Calculated properties

[r2SCAN+rVV10] Fm-3m TiN(100) on I-4 ZnIn2Se4(001), fit 2 (remark: this method failed a lab check: work of separation): work of separation = 1.27 J/m²
[spin-polarised G0W0@HSE06] calcite-type VBO3: margin from the conduction edge up to the lowest empty d level by G0W0 from HSE06 = 0.00 eV